{"formula": "SrCaMg2Ni", "sg": "P4/mmm", "xc": "r²SCAN", "volume of the unit cell (Z = 1) [Å³]": 138.8, "volume per atom [Å³]": 27.77}